{"compound": "orthorhombic potassium plumbate (K₂PbO₃)", "space_group": "Pnma, #62", "system": "for T = 300 K", "method": "DFT-r2SCAN", "lattice thermal conductivity along the a axis within a single 100 nm grain [W/mK]": 2.1, "b-axis lattice thermal conductivity of a single 100 nm grain [W/mK]": 1.1, "lattice thermal conductivity along the c axis within a single 100 nm grain [W/mK]": 0.85}
{"compound": "monoclinic Y₂MgZrO₆", "space_group": "P2₁/c, #14", "system": "for T = 300 K", "method": "DFT-r2SCAN", "lattice thermal conductivity along the a axis within a single 100 nm grain [W/mK]": 2.6, "b-axis lattice thermal conductivity of a single 100 nm grain [W/mK]": 2.4, "lattice thermal conductivity along the c axis within a single 100 nm grain [W/mK]": 2.4}
{"compound": "orthorhombic Ba₂MgAs₂", "space_group": "Cmc2₁, #36", "system": "for T = 300 K", "method": "r2SCAN+rVV10", "lattice thermal conductivity along the a axis within a single 100 nm grain [W/mK]": 1.9, "b-axis lattice thermal conductivity of a single 100 nm grain [W/mK]": 0.86, "lattice thermal conductivity along the c axis within a single 100 nm grain [W/mK]": 1.3}
{"compound": "MgFeRhO4", "space_group": "P4122", "system": "at 300 K", "method": "r2SCAN+U", "lattice thermal conductivity along the a axis within a single 100 nm grain [W/mK]": 12, "b-axis lattice thermal conductivity of a single 100 nm grain [W/mK]": 12, "lattice thermal conductivity along the c axis within a single 100 nm grain [W/mK]": 13}
{"compound": "rhombohedral CsTlO₂", "space_group": "R3̄m, #166", "system": "for T = 300 K", "method": "DFT-r2SCAN", "lattice thermal conductivity along the a axis within a single 100 nm grain [W/mK]": 3.2, "b-axis lattice thermal conductivity of a single 100 nm grain [W/mK]": 3.2, "lattice thermal conductivity along the c axis within a single 100 nm grain [W/mK]": 1.8}
{"compound": "rhombohedral molybdenum dioxide (MoO₂)", "space_group": "R3m, #160", "system": "for T = 600 K", "method": "r2SCAN+U+rVV10", "lattice thermal conductivity along the a axis within a single 100 nm grain [W/mK]": 47, "b-axis lattice thermal conductivity of a single 100 nm grain [W/mK]": 47, "lattice thermal conductivity along the c axis within a single 100 nm grain [W/mK]": 1.2}
{"compound": "Y4C7", "space_group": "P21/c", "system": "at 600 K", "method": "DFT-r2SCAN", "lattice thermal conductivity along the a axis within a single 100 nm grain [W/mK]": 3.2, "b-axis lattice thermal conductivity of a single 100 nm grain [W/mK]": 1.4, "lattice thermal conductivity along the c axis within a single 100 nm grain [W/mK]": 1.7}
{"compound": "rhombohedral NaLa₆OsI₁₂", "space_group": "R3̄, #148", "system": "for T = 300 K", "method": "r2SCAN+rVV10", "lattice thermal conductivity along the a axis within a single 100 nm grain [W/mK]": 0.42, "b-axis lattice thermal conductivity of a single 100 nm grain [W/mK]": 0.42, "lattice thermal conductivity along the c axis within a single 100 nm grain [W/mK]": 0.40}
{"compound": "orthorhombic Ca₂MnAlSe₅", "space_group": "Cmc2₁, #36", "system": "for T = 300 K", "method": "DFT-r2SCAN", "remark": "metallic, and in good metals electrons carry most of the heat; the lattice part leaves out scattering by electrons, so may be too high", "lattice thermal conductivity along the a axis within a single 100 nm grain [W/mK]": 1.7, "b-axis lattice thermal conductivity of a single 100 nm grain [W/mK]": 0.55, "lattice thermal conductivity along the c axis within a single 100 nm grain [W/mK]": 0.63}
{"compound": "tetragonal beryllium sulfide (BeS)", "space_group": "P4₂/mnm, #136", "system": "for T = 600 K", "method": "DFT-r2SCAN", "lattice thermal conductivity along the a axis within a single 100 nm grain [W/mK]": 14, "b-axis lattice thermal conductivity of a single 100 nm grain [W/mK]": 14, "lattice thermal conductivity along the c axis within a single 100 nm grain [W/mK]": 24}
{"compound": "trigonal InGeAsS", "space_group": "P3m1, #156", "system": "for T = 300 K", "method": "r2SCAN+rVV10", "lattice thermal conductivity along the a axis within a single 100 nm grain [W/mK]": 11, "b-axis lattice thermal conductivity of a single 100 nm grain [W/mK]": 11, "lattice thermal conductivity along the c axis within a single 100 nm grain [W/mK]": 1.1}
{"compound": "Ba2GaBiO", "space_group": "P21/m", "system": "at 300 K", "method": "r2SCAN+rVV10", "lattice thermal conductivity along the a axis within a single 100 nm grain [W/mK]": 1.3, "b-axis lattice thermal conductivity of a single 100 nm grain [W/mK]": 2.0, "lattice thermal conductivity along the c axis within a single 100 nm grain [W/mK]": 1.1}
{"compound": "orthorhombic GeAsS", "space_group": "Pnna, #52", "system": "for T = 300 K", "method": "r2SCAN+rVV10", "lattice thermal conductivity along the a axis within a single 100 nm grain [W/mK]": 4.0, "b-axis lattice thermal conductivity of a single 100 nm grain [W/mK]": 4.2, "lattice thermal conductivity along the c axis within a single 100 nm grain [W/mK]": 0.51}
{"compound": "SnGeO4", "space_group": "I41md", "system": "at 300 K", "method": "DFT-r2SCAN", "lattice thermal conductivity along the a axis within a single 100 nm grain [W/mK]": 8.6, "b-axis lattice thermal conductivity of a single 100 nm grain [W/mK]": 8.6, "lattice thermal conductivity along the c axis within a single 100 nm grain [W/mK]": 13}